- HgInAsSe (space group R3m, rhombohedral): DFT-r2SCAN lowest optical phonon at the zone centre (negative if imaginary) 26.07 cm⁻¹, mean linear thermal expansion coefficient at 300 K 6.354 10⁻⁶/K, mean Grüneisen parameter at 300 K 0.734, heat capacity at constant pressure at 300 K 96.48 J/(mol K), entropy at 298.15 K 177.00 J/(mol K)
- (001)-oriented Sc2Ti2CBi2 surface (space group I4/mmm, tetragonal), film 7.4 angstroms in thickness: PBEsol+DMFT electronic heat capacity coefficient γ 15.421 mJ/(mol K²)
- LiRh2Al (space group Fm-3m): PBEsol+DMFT electronic heat capacity coefficient γ 4.432 mJ/(mol K²)
- Bi2O2Se (space group I4/mmm): DFT-r2SCAN isochoric heat capacity (50 K) 46.5 J/(mol K), isochoric heat capacity (100 K) 73.5 J/(mol K), isochoric heat capacity (200 K) 101.0 J/(mol K), isochoric heat capacity (298 K) 112.0 J/(mol K), isochoric heat capacity (600 K) 121.5 J/(mol K), isochoric heat capacity (1000 K) 123.5 J/(mol K)
- rock-salt HfN: r²SCAN, harmonic, at constant volume harmonic heat capacity at 298 K by r2SCAN 39.8 J/(mol K) [observed: heat capacity = 40.4 J/(mol K)]
- Zr3Ru2Sn3 (space group P-62m, hexagonal): PBEsol+DMFT electronic heat capacity coefficient γ 8.736 mJ/(mol K²)
- In3AlAs2Sb2 (space group Fmm2, orthorhombic): DFT-PBEsol lowest optical phonon at the zone centre (negative if imaginary) 44.61 cm⁻¹, mean linear thermal expansion coefficient at 300 K 4.745 10⁻⁶/K, mean Grüneisen parameter at 300 K 0.557, heat capacity at constant pressure at 300 K 189.60 J/(mol K), entropy at 298.15 K 314.08 J/(mol K)
- Hf2Ru3Sb2 (space group R3m, rhombohedral): DFT-r2SCAN vibrational entropy (50 K) 17.5 J/(mol K), vibrational entropy (100 K) 72.8 J/(mol K), vibrational entropy (200 K) 168.0 J/(mol K), vibrational entropy (298 K) 232.4 J/(mol K), vibrational entropy (600 K) 350.7 J/(mol K), vibrational entropy (1000 K) 438.9 J/(mol K)
- YbIrO3 (space group Cmcm, orthorhombic): DFT-r2SCAN energy above hull 93 meV/atom, cohesive energy 5.62 eV/atom, states at Fermi level 0.84 per eV per atom, unenhanced Sommerfeld coefficient 9.90 mJ/(mol K²), density 12.29 g/cm³, formation energy with spin-orbit coupling -2.128 eV/atom
- RbPrS2 (space group R-3m, rhombohedral): r²SCAN+rVV10 vibrational entropy (50 K) 19.2 J/(mol K), vibrational entropy (100 K) 54.8 J/(mol K), vibrational entropy (200 K) 110.0 J/(mol K), vibrational entropy (298 K) 146.8 J/(mol K), vibrational entropy (600 K) 214.4 J/(mol K), vibrational entropy (1000 K) 265.2 J/(mol K)
- Cu2ZrIn (space group Fm-3m): DFT-r2SCAN vibrational entropy (50 K) 16.0 J/(mol K), vibrational entropy (100 K) 54.0 J/(mol K), vibrational entropy (200 K) 111.6 J/(mol K), vibrational entropy (298 K) 149.2 J/(mol K), vibrational entropy (600 K) 217.6 J/(mol K), vibrational entropy (1000 K) 268.0 J/(mol K)
- Y3Rh2Ir7 (space group R-3m, rhombohedral): DFT-r2SCAN energy above hull 0.0 meV/atom, cohesive energy 6.76 eV/atom, states at Fermi level 0.89 per eV per atom, unenhanced Sommerfeld coefficient 25.2 mJ/(mol K²), density 14.45 g/cm³, formation energy with spin-orbit coupling -0.679 eV/atom
- TiNiAs (space group Pnma, orthorhombic): PBEsol+DMFT electronic heat capacity coefficient γ 6.042 mJ/(mol K²)
- NaCl-type MnN: DFT-r2SCAN specific heat at 300 K 0.605 J/(g K), electrons part of heat capacity 0.4 J/(mol K)
- LaMn4Si2 (space group Cmmm, orthorhombic): r²SCAN, harmonic, at constant volume harmonic heat capacity at 298 K by r2SCAN 161.7 J/(mol K)
- ZrRu3Ga2 (space group P4/mmm, tetragonal): DFT-r2SCAN energy above hull 78 meV/atom, cohesive energy 5.51 eV/atom, states at Fermi level 0.55 per eV per atom, unenhanced Sommerfeld coefficient 7.74 mJ/(mol K²), density 9.99 g/cm³